Computed values

CaCd2As2 (No. 164) was studied in PBE, where its cell volume (Z = 1) equals 123.4 Å³.
Within PBE, SnSiO4 (No. 4) is found to have a cell volume of 198.7 Å³ and a number of formula units Z of 2.
Ta2Nb5WC2N6 (No. 107) was studied in PET-OMAD-S (machine-learned potential), where its cell volume V equals 337.7 Å³ and its number of atoms in the cell equals 32.
Within PBEsol, K2MnFeC6N6 (No. 225) is found to have a cell volume V of 964.2 Å³, a number of atoms in the cell of 64 and a volume per atom of 15.07 Å³.
NbAl2 (No. 191) was studied in SCAN, where its unit cell volume equals 48.35 Å³ and its number of formula units Z equals 1.
PbZr2O6 (No. 61) was studied in r2SCAN, where its cell volume (72 atoms) equals 883.4 Å³.
Within r2SCAN, IrPt2Al4 (No. 12) is found to have a unit cell volume of 217.3 Å³, a number of formula units Z of 2 and a volume per atom of 15.52 Å³.
K2HCl (P4/mmm) was studied in PET-OMAD-S (machine-learned potential), where its unit cell volume equals 111.7 Å³ and its number of formula units Z equals 1.
Within PET-MAD-S 1.6 (machine-learned potential), HfTi2MoN4 (P3m1) is found to have a unit cell volume (Z = 1) of 80.51 Å³ and a volume per atom of 10.06 Å³.
Within PBE+D4, GaB3As4 (No. 215) is found to have a unit-cell volume (8 atoms) of 125.4 Å³ and a volume per atom of 15.67 Å³.
Within LDA, Ta2NbV3C3 (No. 156) is found to have a volume of the unit cell (Z = 1) of 107.4 Å³.
Within r²SCAN-L, NbCo2Pt (No. 123) is found to have a unit cell volume of 53.29 Å³ and a number of formula units Z of 1.
Within PET-OMAD-S (machine-learned potential), Ca3Y (Cmmm) is found to have a volume of the conventional unit cell (Z = 2) of 295.4 Å³ and a volume per atom of 36.93 Å³.
K2LiRhF6 (No. 225) was studied in r2SCAN, where its volume of the unit cell equals 516.0 Å³ and its number of formula units Z equals 4.
Fe3PtPdNi (No. 38) was studied in EAM (force field), where its unit-cell volume equals 148.7 Å³ and its number of formula units Z equals 2.
Within r²SCAN+rVV10, HfZr2Se4 (No. 58) is found to have a unit cell volume (Z = 2) of 310.0 Å³.